Simulation summary

formula & space group & theory & remark & result \\
\hline
triclinic (C₄H₄N₂)(C₆H₂O₂F₄) & P1̄ & r²SCAN+rVV10 & - & calculated least direct gap 2.12 eV \\
triclinic calcium copper iridium oxide CaCuIrO₅ & P1 & HSE06 hybrid DFT & - & calculated least direct gap 0.63 eV \\
monoclinic lithium chromium titanium selenide Li₃Cr₂TiSe₆ & C2/m & r2SCAN meta-GGA & - & calculated least direct gap 0.40 eV \\
C14H6CaCuN2O8 & P21/c & HSE06 hybrid DFT & - & calculated least direct gap 3.79 eV \\
trigonal potassium indium tin chloride KInSnCl₆ & P312 & HSE06 hybrid DFT & - & calculated least direct gap 4.03 eV; calculated band gap with spin-orbit coupling 3.64 eV; calculated least direct gap with spin-orbit coupling 4.02 eV \\
monoclinic sodium magnesium molybdenum oxide Na₃Mg₂MoO₆ & C2/m & HSE06 hybrid DFT & - & calculated least direct gap 2.02 eV \\
rhombohedral thallium bismuth neptunium selenide Tl₃Bi₃NpSe₈ & R3̄m & HSE06 hybrid DFT & - & calculated least direct gap 0.92 eV \\
monoclinic LiGa(NH₂)₄ & P2₁/c & HSE06 hybrid DFT & - & calculated least direct gap 4.80 eV; calculated band gap with spin-orbit coupling 4.80 eV \\
Cu3NbO4 & I-42m & HSE06 hybrid DFT & - & calculated least direct gap 1.43 eV; calculated band gap with spin-orbit coupling 1.35 eV; calculated least direct gap with spin-orbit coupling 1.41 eV \\
tetragonal Ba₃Y₂O₅F₂ & I4/mmm & HSE06 hybrid DFT & - & calculated least direct gap 5.22 eV; calculated band gap with spin-orbit coupling 5.17 eV \\
CsTlSiS3 & P-1 & HSE06 hybrid DFT & - & calculated least direct gap 3.49 eV; calculated band gap with spin-orbit coupling 3.22 eV; calculated least direct gap with spin-orbit coupling 3.31 eV \\
orthorhombic CaZrO3 & Pnma & HSE06 hybrid DFT & - & calculated least direct gap 5.64 eV \\
tetragonal magnesium zinc tin antimonide Mg₅ZnSn₆Sb₁₂ & I4̄ & HSE06 hybrid DFT & - & calculated least direct gap 0.60 eV \\
tetragonal Ca₄Sb₂S & I4/mmm & HSE06 hybrid DFT & - & calculated least direct gap 1.77 eV; calculated band gap with spin-orbit coupling 1.30 eV; calculated least direct gap with spin-orbit coupling 1.62 eV \\
monoclinic thallium neodymium terbium selenide Tl₂NdTbSe₄ & P2/m & r²SCAN+rVV10 & 4f levels left out & calculated least direct gap 1.42 eV; calculated band gap with spin-orbit coupling 1.25 eV; calculated least direct gap with spin-orbit coupling 1.37 eV \\
rhombohedral mercury gallium selenide HgGa₂Se₂ & R3̄m & GW (G0W0 from r²SCAN) & - & calculated least direct gap 2.23 eV; quasiparticle weight at valence top 0.78; quasiparticle weight at conduction bottom 0.80; calculated band gap with spin-orbit coupling 2.20 eV; calculated least direct gap with spin-orbit coupling 2.20 eV \\
trigonal strontium magnesium cobalt fluoride SrMgCoF₆ & P3̄1c & HSE06 hybrid DFT & - & calculated least direct gap 5.24 eV \\
Li5Ru4O12 & P2/m & HSE06 hybrid DFT & - & calculated least direct gap 1.72 eV \\
tetragonal Ca₈As₅Br & I4̄ & r²SCAN+rVV10 & - & calculated least direct gap 1.84 eV \\
NaLiSnBr4 & Imma & HSE06 hybrid DFT & - & calculated least direct gap 3.59 eV; calculated band gap with spin-orbit coupling 3.28 eV; calculated least direct gap with spin-orbit coupling 3.51 eV \\
orthorhombic potassium europium manganese oxide KEuMnO₃ & Cmcm & HSE06 hybrid DFT & - & calculated least direct gap 1.74 eV \\
monoclinic SrLaCoSbO₆ & Pc & r²SCAN+U & - & calculated least direct gap 3.19 eV \\
monoclinic Cs₂Cd₂SeS₂ & C2/m & HSE06 hybrid DFT & - & calculated least direct gap 1.91 eV; calculated band gap with spin-orbit coupling 1.90 eV \\
AlCr5Se8 & F-43m & HSE06 hybrid DFT & - & calculated least direct gap 1.27 eV \\